First-principles data

formula  symmetry  functional  remark  result
monoclinic ordered Ga0.75Al0.25As0.875Sb0.125  Cm  hybrid DFT (HSE06)  -  unit-cell volume 755.1 Å³; number of atoms in the cell 32
tetragonal Cu3Pt2O5  P4_2/m  r2SCAN+U  -  volume of the unit cell (Z = 2) 232.8 Å³
orthorhombic Sc3NbN4  Cmmm  DFT-PBEsol  -  unit-cell volume (16 atoms) 173.2 Å³
monoclinic Al2SiTe  C2/m  DFT (r2SCAN)  -  cell volume 426.6 Å³; number of atoms in the cell 16
orthorhombic Ba5Ca  Amm2  DFT (LDA)  doubtful: it relaxed to a cell whose proportions differ from the given one's by over 8%  unit cell volume (12 atoms) 548.6 Å³
V3Se2Te4  P-6m2  rVV10  -  volume of the unit cell 228.3 Å³; number of formula units Z 1
Y2C electride  R-3m  r2SCANh  -  cell volume (hexagonal axes) 208.7 Å³; number of atoms in the cell 9; volume per atom 23.19 Å³
cubic TlCl  Fm-3m  DFT (r2SCAN)  -  cell volume (Z = 4) 265.8 Å³
Ba2Lu(BO3)2Cl  P21/m  r2SCAN+rVV10  -  unit cell volume (24 atoms) 370.1 Å³; volume per atom 15.42 Å³
perovskite KMgF3  Pm-3m  revTPSS  -  conventional cell volume (Z = 1) 64.55 Å³
rhombohedral HfSbN  R-3m  DFT (r2SCAN)  -  cell volume (hexagonal axes) 382.5 Å³; number of atoms in the cell 18
Nb6PtPd  P4/mmm  PET-OMat-S (machine-learned potential)  -  volume of the conventional unit cell (8 atoms) 140.0 Å³
tetragonal Ba4SrTl2Bi  I4/mcm  r2SCAN+rVV10  -  unit-cell volume 1330 Å³; number of formula units Z 4
monoclinic Ca2MgCdS4  P2/m  r2SCAN+rVV10  -  cell volume 165.8 Å³; number of formula units Z 1; volume per atom 20.72 Å³
cubic LiBeSb  F-43m  r2SCAN+rVV10  -  conventional cell volume (Z = 4) 201.7 Å³; volume per atom 16.81 Å³
trigonal RbScCdF6  P312  hybrid DFT (HSE06)  -  unit cell volume (9 atoms) 172.8 Å³; volume per atom 19.20 Å³
orthorhombic MgCd3Se2S2  Cmm2  MACE-MPA-0 (machine-learned potential)  -  unit cell volume 438.9 Å³; number of formula units Z 2; volume per atom 27.43 Å³
orthorhombic Ta2VPt  Ama2  DFT-PBE  -  volume of the unit cell (Z = 4) 262.4 Å³
rhombohedral Ca2LaTaO6  R-3  hybrid DFT (HSE06)  -  volume of the conventional unit cell (hexagonal axes) 433.0 Å³; number of formula units Z 3; volume per atom 14.43 Å³
tetragonal HgUF6  P4_2/m  r2SCAN+U  -  cell volume (16 atoms) 231.4 Å³
In2Ti10N9  R-3m  DFT (r2SCAN)  -  cell volume (hexagonal axes, Z = 3) 694.3 Å³
monoclinic CaPdAl3  P2_1/m  DFT (r2SCAN)  -  cell volume V 193.1 Å³; number of formula units Z 2
Pb3SnTi2O9  Cm  DFT (LDA)  -  volume of the unit cell (Z = 2) 372.3 Å³
A15 Mo3Al  -  DFT (r2SCAN)  -  unit-cell volume (8 atoms) 121.0 Å³; volume per atom 15.12 Å³